r²SCAN shifted to the HSE06 gap predicts that CsUO3Cl (P21/m) has a n∞ of 1.81, an ε∞ of 3.27, an index of refraction n for 589 nm light of 1.85, a long-wavelength Δn of 0.081, a 589 nm birefringence of 0.098 and an Abbe number (νd) of 24.